Calculated properties

Q: What does DFT (r2SCAN) give for YNi2Al3 (space group P6/mmm)?
A: The constant-volume heat capacity (Cv, 50 K) is 23.4 J/(mol K), the constant-volume heat capacity (Cv, 100 K) is 72.6 J/(mol K), the constant-volume heat capacity (Cv, 200 K) is 119.4 J/(mol K), the constant-volume heat capacity (Cv, 298 K) is 134.4 J/(mol K), the constant-volume heat capacity (Cv, 600 K) is 145.8 J/(mol K) and the constant-volume heat capacity (Cv, 1000 K) is 148.2 J/(mol K).

Task: estimate the DFT (r2SCAN) result for Sr2Zn3Si (space group Fmmm).
Answer: E_above_hull 34 meV atom⁻¹, E_coh 2.46 eV per atom, N(EF) 0.39 per eV per atom, bare Sommerfeld coefficient 5.52 mJ/(mol K²) and ρ 4.53 g/cm^3

Task: estimate the PBEsol+DMFT result for Co3Cu5 (space group P2/m).
Answer: electronic heat capacity coefficient 110.72 mJ/(mol K²)

Q: What does PBEsol+DMFT give for Sc4Fe4Si3Ge (space group Pm)?
A: The electronic heat capacity coefficient is 51.34 mJ/(mol K²).

Task: estimate the DFT (r2SCAN) result for Ta3Mo2Rh (space group Cmmm).
Answer: E_above_hull 0.0 meV atom⁻¹, E_coh 7.11 eV per atom, N(EF) 0.38 per eV per atom, bare Sommerfeld coefficient 5.34 mJ/(mol K²), ρ 14.18 g/cm^3 and formation energy per atom including spin-orbit coupling -0.355 eV per atom

Task: estimate the DFT (r2SCAN) result for MgNiRhZn (space group F-43m).
Answer: E_above_hull 16 meV atom⁻¹, E_coh 3.67 eV per atom, N(EF) 0.41 per eV per atom, bare Sommerfeld coefficient 3.84 mJ/(mol K²) and ρ 7.91 g/cm^3

Q: What does DFT (r2SCAN) give for Pd2AuZn2 (space group P4/mbm)?
A: The E_above_hull is 84 meV atom⁻¹, the E_coh is 3.31 eV per atom, the N(EF) is 0.28 per eV per atom, the bare Sommerfeld coefficient is 3.35 mJ/(mol K²), the ρ is 11.94 g/cm^3 and the formation energy per atom including spin-orbit coupling is -0.395 eV per atom.

Q: What does DFT (r2SCAN) give for MnCoIr6 (space group P4/mmm)?
A: The E_above_hull is 35 meV atom⁻¹, the E_coh is 6.44 eV per atom, the N(EF) is 0.83 per eV per atom, the bare Sommerfeld coefficient is 15.60 mJ/(mol K²), the ρ is 19.15 g/cm^3 and the formation energy per atom including spin-orbit coupling is -0.113 eV per atom.